{"compound": "trigonal SnSeS", "space_group": "P3m1", "method": "HSE06+D3", "volume of the unit cell (Z = 1) [Å³]": 69.57}
{"compound": "cubic Rh₂MnTh", "space_group": "Fm3̄m", "method": "r2SCAN", "unit cell volume [Å³]": 298.4, "number of formula units Z": 4}
{"compound": "rhombohedral AlRh₄Zr₂Sb", "space_group": "R3̄m", "method": "PET-OMAD-S (machine-learned potential)", "unit cell volume (hexagonal axes, Z = 3) [Å³]": 388.1}
{"compound": "hexagonal WO3", "space_group": "P6/mmm", "method": "PET-MAD-S 1.6 (machine-learned potential)", "unit cell volume (12 atoms) [Å³]": 178.9}
{"compound": "trigonal Pb₂SiGe₂C", "space_group": "P3m1", "method": "r2SCAN", "unit cell volume [Å³]": 142.3, "number of atoms in the cell": 6}
{"compound": "orthorhombic CuMn₂Nd₂Ge₄", "space_group": "C222", "method": "r2SCAN", "cell volume V (18 atoms) [Å³]": 363.8}
{"compound": "orthorhombic scandium(III) telluride", "space_group": "Fddd", "method": "PET-OMat-S (machine-learned potential)", "conventional cell volume (80 atoms) [Å³]": 2432, "volume per atom [Å³]": 30.40}
{"compound": "rhombohedral carbon", "space_group": "R3̄m", "method": "LDA", "unit-cell volume (hexagonal axes, 12 atoms) [Å³]": 106.0}
{"compound": "orthorhombic In₂AlGaPAs₃", "space_group": "Pmm2", "method": "PET-OMAD-S (machine-learned potential)", "unit cell volume [Å³]": 197.5, "number of atoms in the cell": 8}
{"compound": "monoclinic C₈H₄N₂S₂", "space_group": "P2₁/c", "method": "PET-OMAD-S+D3(BJ) (machine-learned potential)", "unit-cell volume [Å³]": 351.1, "number of formula units Z": 2}
{"compound": "trigonal Al₇Rh₃MoW", "space_group": "P312", "method": "MACE-MPA-0 (machine-learned potential)", "volume of the conventional unit cell (12 atoms) [Å³]": 176.2}
{"compound": "Cu4AlGa2BS8", "space_group": "C2", "method": "HSE06", "cell volume [Å³]": 563.4, "number of atoms in the cell": 32}
{"compound": "orthorhombic Mo₃NbTaW", "space_group": "Cmm2", "method": "PBEsol", "unit cell volume [Å³]": 192.6, "number of formula units Z": 2}
{"compound": "NiAlCu2", "space_group": "I-4m2", "method": "HSE06", "volume of the conventional unit cell [Å³]": 95.10, "number of atoms in the cell": 8}
{"compound": "RbAuO2", "space_group": "Cmcm", "method": "PET-OMat-S (machine-learned potential)", "unit cell volume [Å³]": 366.6, "number of formula units Z": 4}
{"compound": "84R-silicon carbide", "method": "PBEsol", "unit cell volume (hexagonal axes) [Å³]": 1736, "number of formula units Z": 84}
{"compound": "orthorhombic Co₅IrTi₂", "space_group": "Amm2", "method": "PBEsol", "unit cell volume [Å³]": 186.8, "number of formula units Z": 2}
{"compound": "cubic Ni₁₆Gd₆Ge₇", "space_group": "Fm3̄m", "method": "PBE+U", "cell volume V (116 atoms) [Å³]": 1739}
{"compound": "cubic Ni₄CdZnO₈", "space_group": "F4̄3m", "method": "CHGNet 0.3.0 (machine-learned potential)", "unit cell volume [Å³]": 618.1, "number of formula units Z": 4, "volume per atom [Å³]": 11.04}
{"compound": "orthorhombic AuRb₂As", "space_group": "Cmcm", "method": "LDA", "unit cell volume [Å³]": 474.1, "number of atoms in the cell": 16}
{"compound": "Ni3Cu2Ga5", "space_group": "P4/mmm", "method": "r2SCAN", "volume of the conventional unit cell (Z = 1) [Å³]": 124.0, "volume per atom [Å³]": 12.40}
{"compound": "tetragonal MgK₂SiTe₄", "space_group": "I4̄2m", "method": "HSE06", "cell volume (Z = 2) [Å³]": 536.3, "volume per atom [Å³]": 33.52}
{"compound": "orthorhombic Ga₂Au₂Sc₅", "space_group": "Cmce", "method": "r2SCAN", "cell volume (Z = 4) [Å³]": 739.1}
{"compound": "tetragonal Sn₃Pd₄ScSr₂", "space_group": "P4̄m2", "method": "r2SCAN", "volume of the conventional unit cell (Z = 1) [Å³]": 231.7}